At the DFT (r2SCAN) level, GaPtDy (Pnma, no. 62) (remark: other calculations of this phase find no net moment) shows a magnetic moment per formula unit of 4.88 μB.